First-principles data

[PET-MAD-S 1.6 (machine-learned potential)] InAl3Ga2N6 (Cm): unit cell volume (24 atoms) = 276.3 Å³
[TPSS] Sc₂GaAlN₄ (#160): unit cell volume (hexagonal axes) = 246.3 Å³, number of atoms in the cell = 24
[PBEsol] SiGe₃O₈ (#5): unit cell volume = 353.7 Å³, number of formula units Z = 2
[vdW-DF3-opt1] elpasolite Cs₂LiLaI₆: unit cell volume (40 atoms) = 1721 Å³, volume per atom = 43.03 Å³
[PBEsol] LuBiO₂ (#166): unit cell volume (hexagonal axes) = 208.1 Å³, number of formula units Z = 3
[PET-OMAD-S (machine-learned potential)] Zn₇SeTe₆ (#166): volume of the conventional unit cell (hexagonal axes, Z = 3) = 924.5 Å³
[r2SCAN+D3(BJ)+SOC] C₂₀H₁₆Br₂ (#2): volume of the conventional unit cell (38 atoms) = 389.9 Å³, volume per atom = 10.26 Å³
[PBEsol] SrTiO3 (R3c): cell volume (hexagonal axes, 30 atoms) = 353.7 Å³
[PBEsol] NaIrSe₂ (#164): cell volume (Z = 1) = 81.65 Å³
[r2SCAN+rVV10] BaCuTe₂ (#129): conventional cell volume (Z = 2) = 242.8 Å³
[r²SCAN] TiV₂MoC₄ (#156): cell volume (8 atoms) = 76.00 Å³
[SevenNet-l3i5 (machine-learned potential)] VCo₂PtSi₂ (#11): unit cell volume (Z = 2) = 147.7 Å³
[r2SCAN+SOC] AgHg₂InSe₂S₂ (#42): volume of the conventional unit cell = 858.2 Å³, number of formula units Z = 4
[HSE06] CGe3Si (Imm2): unit-cell volume (Z = 4) = 350.4 Å³
[r2SCAN+rVV10] TbAgAs2 (P4/nmm): volume of the conventional unit cell = 161.7 Å³, number of atoms in the cell = 8
[r2SCAN+D3(BJ)] Hf₂TiSe₂Te₄ (#12): unit cell volume = 506.7 Å³, number of atoms in the cell = 18, volume per atom = 28.15 Å³
[r2SCAN+rVV10] BaLa2O2N (P-3m1): cell volume (6 atoms) = 111.1 Å³
[HSE06] NaMg2AlSe3S (Cm): cell volume (Z = 2) = 406.2 Å³
[PET-OMAD-S (machine-learned potential)] TaNbN (#129): cell volume V (6 atoms) = 77.69 Å³
[PBE] Zn₂InAl₃O₈ (#8): conventional cell volume = 301.9 Å³, number of formula units Z = 2
[r2SCAN+rVV10] CoThCl (#166): volume of the conventional unit cell (hexagonal axes, Z = 6) = 418.3 Å³
[HSE06+D3] β-GeSe₂: unit cell volume = 1330 Å³, number of formula units Z = 16
[r2SCAN+rVV10] Cd₂SnSe₄ (#82): cell volume (Z = 2) = 394.7 Å³
[r2SCAN+D4] 1T-PtSe2 (P-3m1): unit-cell volume (3 atoms) = 64.68 Å³, volume per atom = 21.56 Å³